DFT results

- Cs2Rb2K3NaS4 (Fmm2, #42): PBEsol conventional cell volume 1566 Å³, number of formula units Z 4
- MnP-type IrSi (Pnma): MACE-MPA-0 (machine-learned potential) conventional cell volume 115.2 Å³, number of formula units Z 4
- Au3Bi3Te5Se (Cm, #8): r2SCAN (remark: doubtful: the cells may differ in a second way, such as a distortion that only some of them made, so their differences needn't come from the stated change) conventional cell volume 747.6 Å³, number of atoms in the cell 24, volume per atom 31.15 Å³
- B2 MgLi (Pm-3m, #221): r2SCAN conventional cell volume 40.32 Å³, number of formula units Z 1
- MoCl3 (C2/m): HSE06 conventional cell volume (Z = 4) 448.3 Å³
- Li2MnP2O7 (C2/c, #15): PBE+U conventional cell volume (Z = 4) 637.4 Å³
- BeCdZnTe3 (P3m1): PBE conventional cell volume (Z = 1) 175.9 Å³
- wurtzite MgTe (P63mc): PBEsol conventional cell volume (Z = 2) 133.5 Å³
- Pt5Ni4Cu (P4/mmm, #123): PBEsol conventional cell volume 129.3 Å³, number of atoms in the cell 10, volume per atom 12.93 Å³
- Mg4RhPd2Ag (R-3m, #166): SevenNet-0 (machine-learned potential) conventional cell volume (hexagonal axes) 396.1 Å³, number of atoms in the cell 24, volume per atom 16.50 Å³
- yttrium tantalate (P-4m2, #115): SevenNet-l3i5+D3(BJ) (machine-learned potential) conventional cell volume 68.06 Å³, number of formula units Z 1, volume per atom 11.34 Å³
- Co5AuAgIn5 (Cm, #8): SevenNet-l3i5 (machine-learned potential) conventional cell volume (24 atoms) 447.3 Å³